DFT results

When CaC₂-II is calculated with GGA-PBE, the volume of the unit cell (12 atoms) is 195.5 Å³ and the volume per atom is 16.30 Å³.
We ran GAM on In₂Al₂PSb₃ (R3m) and found that its unit cell volume (hexagonal axes) is 757.6 Å³ and its number of formula units Z is 3.
When In3GaN4 (P-43m) is calculated with GFN1-xTB (tight binding), the cell volume is 128.4 Å³ and the number of formula units Z is 1.
We ran GGA-PBEsol on HfWN₂O₂ (Pc) and found that its volume of the unit cell is 128.6 Å³ and its number of formula units Z is 2.
When Ga₇AlN₈ (P3m1) is calculated with GFN1-xTB (tight binding), the unit cell volume is 206.1 Å³ and the number of formula units Z is 1.
We ran r²SCAN on Hf₅Sn₃ (P6₃/mcm) and found that its cell volume is 349.1 Å³ and its number of atoms in the cell is 16.
When Ti₃MnAl₃Ge₂ (P6̄2m) is calculated with r²SCAN, the volume of the conventional unit cell (Z = 1) is 139.2 Å³.
When ThOHCl (R3̄m) is calculated with r2SCAN+D3(BJ), the unit cell volume (hexagonal axes) is 402.6 Å³ and the number of atoms in the cell is 24.
We ran PET-OMat-S (machine-learned potential) on WO₂ (Pa3̄) and found that its cell volume V (12 atoms) is 137.2 Å³.
We ran r²SCAN on ordered Hf₀.₂₅Zr₀.₇₅Se₂ (R3̄m) and found that its unit cell volume (hexagonal axes) is 807.5 Å³ and its number of atoms in the cell is 36.
When Ta₅V (P4/mmm) is calculated with rev-vdW-DF2, the unit cell volume is 103.3 Å³, the number of formula units Z is 1 and the volume per atom is 17.22 Å³.
When TiNi₂Cu (I4̄m2) is calculated with r²SCAN, the unit cell volume is 94.00 Å³, the number of atoms in the cell is 8 and the volume per atom is 11.75 Å³.
When TiSnS₄ (I4̄) is calculated with PET-OMat-S (machine-learned potential), the cell volume is 345.8 Å³ and the number of atoms in the cell is 12.
When TaZn₂ (Cmmm) is calculated with MACE-MPA-0 (machine-learned potential), the cell volume (12 atoms) is 186.3 Å³.
We ran vdW-DF2 on Sr₂NiCu (P6₃/mmc) and found that its cell volume (Z = 2) is 253.5 Å³.
We ran GGA-PBEsol on XA-type Fe₂CoSi and found that its conventional cell volume is 169.4 Å³, its number of atoms in the cell is 16 and its volume per atom is 10.59 Å³.
We ran GGA-PBE on Li7Si2B2 (R-3m) and found that its unit cell volume (hexagonal axes) is 421.4 Å³ and its number of atoms in the cell is 33.
When Au2GaBC2 (P-6m2) is calculated with GGA-PBEsol, the unit cell volume is 76.28 Å³ and the number of formula units Z is 1.
We ran GGA-PBEsol on ZnB₁₂O₁₄(OH)₁₀ (P2₁/c) and found that its volume of the unit cell is 834.7 Å³, its number of atoms in the cell is 94 and its volume per atom is 8.880 Å³.
When AgCu₂Sn₅ (Cm) is calculated with GGA-PBEsol, the unit cell volume is 342.1 Å³ and the number of formula units Z is 2.
We ran r2SCAN+U on SrCo₂GeO₆ (Ama2) and found that its unit cell volume is 486.0 Å³ and its number of atoms in the cell is 40.
When TlMnCl₃ (Pnma) is calculated with r2SCAN+U+rVV10, the unit cell volume (20 atoms) is 492.4 Å³.
When Pt7Al (Fm-3m) is calculated with GGA-PBEsol, the unit cell volume (32 atoms) is 474.7 Å³.
When Ti5Ir6Zn (Immm) is calculated with r²SCAN, the cell volume V (24 atoms) is 351.1 Å³.
We ran r2SCAN+D3(BJ) on ordered GaSe₀.₅S₀.₅ (P2₁/m) and found that its volume of the conventional unit cell is 184.6 Å³ and its number of atoms in the cell is 8.
We ran r2SCAN+rVV10 on LiNbO3-type ZnTiO₃ and found that its conventional cell volume (hexagonal axes) is 305.1 Å³ and its number of atoms in the cell is 30.
We ran DFT-LDA on delta-NbN and found that its volume of the unit cell is 82.73 Å³ and its number of atoms in the cell is 8.
We ran GGA-PBEsol on IrGaGe (F4̄3m) and found that its cell volume is 204.3 Å³ and its number of formula units Z is 4.
When Bi2O2S (Pnnm) is calculated with r2SCAN+rVV10, the conventional cell volume (10 atoms) is 176.0 Å³.
When V₁₂FeCoNi₂ (Fm3̄) is calculated with revPBE, the unit cell volume is 825.3 Å³ and the number of atoms in the cell is 64.
When β-HfB₂O₅ is calculated with optB86b-vdW, the cell volume V (32 atoms) is 273.6 Å³ and the volume per atom is 8.550 Å³.
We ran MACE-MPA-0 (machine-learned potential) on In₂AlN₂As (Imm2) and found that its unit-cell volume (Z = 2) is 210.5 Å³.